{"formula": "trigonal PbThI6", "sg": "P-31c, trigonal", "xc": "r2SCAN+rVV10", "heat capacity Cv at 50 K [J/(mol K)]": 142.4, "heat capacity Cv at 100 K [J/(mol K)]": 180.0, "heat capacity Cv at 200 K [J/(mol K)]": 194.4, "heat capacity Cv at 298 K [J/(mol K)]": 196.8, "heat capacity Cv at 600 K [J/(mol K)]": 199.2, "heat capacity Cv at 1000 K [J/(mol K)]": 199.2}
{"formula": "WAl5", "sg": "P6322", "xc": "r2SCAN", "heat capacity Cv at 50 K [J/(mol K)]": 15.0, "heat capacity Cv at 100 K [J/(mol K)]": 58.8, "heat capacity Cv at 200 K [J/(mol K)]": 111.6, "heat capacity Cv at 298 K [J/(mol K)]": 130.2, "heat capacity Cv at 600 K [J/(mol K)]": 144.6, "heat capacity Cv at 1000 K [J/(mol K)]": 147.6}
{"formula": "rhombohedral La2CCl", "sg": "R-3m, rhombohedral", "xc": "r2SCAN", "energy above the ground-state hull [meV atom⁻¹]": 0.0, "cohesive energy per atom [eV atom⁻¹]": 5.46, "DOS(EF) [per eV per atom]": 0.41, "γ_bare [mJ/(mol K²)]": 3.88, "calculated density [g cm⁻³]": 5.70}
{"formula": "hexagonal PrRhSn", "sg": "P-62m, hexagonal", "xc": "r2SCAN", "remark": "4f levels left out", "energy above the ground-state hull [meV atom⁻¹]": 0.0, "DOS(EF) [per eV per atom]": 0.79, "γ_bare [mJ/(mol K²)]": 5.55, "calculated density [g cm⁻³]": 8.89, "formation energy with SOC [eV atom⁻¹]": -0.886}